DFT results

MgNi3C in Pm-3m | DFT (r2SCAN) (remark: the magnetic order is undecided) | net magnetic moment: 0.56 μB/formula unit
GdCuOSe in P4/nmm, tetragonal | LDA+U+SOC (remark: other calculations of this phase find no net moment) | net magnetic moment: 6.95 μB per formula unit
Nb2MoGaC2 in P63/mmc, hexagonal | DFT (r2SCAN) | net moment: 0.00 μB/formula unit
spinel Y2MgS4 in Fd-3m, cubic | DFT (r2SCAN) | total magnetic moment: 0.00 μB per formula unit
Mn2CuAl3 in Cmmm, orthorhombic | DFT (r2SCAN) (remark: the magnetic order is undecided) | magnetic moment: 0.00 μB/formula unit
LaMnSiN in P4/nmm, tetragonal | hybrid DFT (HSE06) (remark: other calculations of this phase find no net moment) | magnetic moment per formula unit: 2.76 μB
VTiMoS6 in P3m1, trigonal | DFT-LDA | net moment per formula unit: 0.14 μB
Y5PdTe4 in I4/m, tetragonal | r²SCAN+rVV10 | magnetic moment: 0.58 μB/formula unit